Computed values

orthorhombic Ca2Co7P4 (Pmn2_1, no. 31); PBE (remark: other calculations of this phase find no net moment); magnetic moment: 1.03 μB/formula unit
Mn3Re2Cl14 (C2); r2SCAN+rVV10; magnetic moment: 9.00 μB/formula unit
Li2Ni2F7 (Ima2); r2SCAN (remark: another spin order may be lower); magnetic moment: 0.95 μB/formula unit
1T-FeCl2 (P-3m1); LDA (remark: other calculations of this phase find no net moment); magnetic moment: 4.00 μB/formula unit
YNi2Al3 (P6/mmm); PBE; magnetic moment: 0.00 μB/formula unit
α-Cr2O3; r2SCAN; magnetic moment: 0.00 μB/formula unit
hexagonal Ag7Sn (P-6m2, no. 187); PBEsol; magnetic moment: 0.00 μB/formula unit
GeAsTe (Pnna); r2SCAN; magnetic moment: 0.00 μB/formula unit
monoclinic HfO2 (C2/m, no. 12); r2SCAN; magnetic moment: 0.00 μB/formula unit
monoclinic Li4CoMn3(PO4)4 (Pm, no. 6); r2SCAN+U; magnetic moment: 2.00 μB/formula unit
Mg2TiO4 (Pnma); r2SCAN; magnetic moment: 0.00 μB/formula unit
orthorhombic Cu2NiO4 (Imma, no. 74); r2SCAN; magnetic moment: 2.00 μB/formula unit
monoclinic La2CuTiO6 (P2_1/c, no. 14); r2SCAN; magnetic moment: 0.00 μB/formula unit
cubic AgGaS2 (Fd-3m, no. 227); r2SCAN; magnetic moment: 0.00 μB/formula unit
hexagonal Nb3N4 (P6_3/m, no. 176); r2SCAN; magnetic moment: 0.00 μB/formula unit
cubic TiV2O7 (Pa-3, no. 205); r2SCAN; magnetic moment: 0.00 μB/formula unit